anti-PbCl2-type Rb2Te / r²SCAN+rVV10 / cell volume (12 atoms) 539.4 Å³
Al4C2Ge (R3m) / DFT (PBE) / cell volume (hexagonal axes) 306.5 Å³ / number of formula units Z 3